First-principles data

lanthanum carbide La2C3 (space group C2/m, #12) / r2SCAN+rVV10 / cell volume V: 190.5 Å³ / number of atoms in the cell: 10
Sr2RhGa (space group R3m) / optB86b-vdW / cell volume V (hexagonal axes, 12 atoms): 383.3 Å³ / volume per atom: 31.94 Å³
TaVSn2 (space group I4mm) / DFT (PBEsol) / cell volume V (Z = 2): 162.7 Å³
TiVMoIr intermetallic (space group F-43m, #216) / DFT (LDA) / cell volume V (Z = 4): 222.4 Å³ / volume per atom: 13.90 Å³
copper gallium selenide CuGaSe2 (space group R-3m, #166) / vdW-DF-cx / cell volume V (hexagonal axes): 280.3 Å³ / number of atoms in the cell: 12
Pt2Al3 intermetallic (space group P-3m1, #164) / DFT (r2SCAN) / cell volume V (Z = 1): 79.90 Å³
gold gallium selenide AuGaSe2 (space group R-3m, #166) / rev-vdW-DF2 / cell volume V (hexagonal axes): 294.5 Å³ / number of formula units Z: 3
Mo2NbRu2Cu intermetallic (space group P4mm, #99) / DFT (PBEsol) / cell volume V: 86.55 Å³ / number of atoms in the cell: 6
Cu4InBi intermetallic (space group P-6m2, #187) / DFT (PBE) / cell volume V (Z = 1): 103.5 Å³
Ti5Mo3 intermetallic (space group C2/m, #12) / r2SCAN+rVV10 / cell volume V (Z = 2): 256.8 Å³ / volume per atom: 16.05 Å³
cobalt scandium telluride CoScTe (space group F-43m, #216) / DFT (r2SCAN) / cell volume V: 218.0 Å³ / number of formula units Z: 4 / volume per atom: 18.17 Å³
Mn2GaC MAX phase / DFT (LDA) / cell volume V (Z = 2): 82.06 Å³ / volume per atom: 10.26 Å³
YZr intermetallic (space group Pmmn, #59) / DFT (r2SCAN) / cell volume V (8 atoms): 222.0 Å³
magnesium vanadium oxide Mg2VO4 (space group C2/m, #12) / hybrid DFT (HSE06) / cell volume V (Z = 2): 157.9 Å³ / volume per atom: 11.28 Å³
potassium platinum iodide K2PtI6 (space group P4/mnc, #128) / r2SCAN+rVV10 / cell volume V (Z = 2): 665.8 Å³
potassium copper niobium selenide KCu2NbSe4 (space group Ama2, #40) / DFT (r2SCAN) / cell volume V (Z = 4): 838.4 Å³
Ta3Fe3Ni3AlGa2 (space group Imm2, #44) / SevenNet-0 (machine-learned potential) / cell volume V: 316.3 Å³ / number of formula units Z: 2
LiCa2C3H (space group P4/mbm, #127) / DFT (r2SCAN) / cell volume V: 173.0 Å³ / number of formula units Z: 2
CsLaTiNbO6 (space group F-43m) / DFT (PBE) / cell volume V (40 atoms): 538.3 Å³
B2 CuZn / DFT (PBEsol) / cell volume V (Z = 1): 24.72 Å³
Pt2AgAu (space group P2/m) / HISS / cell volume V: 64.14 Å³ / number of formula units Z: 1
chalcopyrite AgAlSe2 (space group I-42d) / revPBE+D3 / cell volume V: 381.6 Å³ / number of atoms in the cell: 16
SrHOCl (space group P6_3mc, #186) / DFT (r2SCAN) / cell volume V: 148.5 Å³ / number of formula units Z: 2
Cd2SnGeO6 (space group R3, #146) / PET-MAD-S 1.6 (machine-learned potential) / cell volume V (hexagonal axes): 364.0 Å³ / number of formula units Z: 3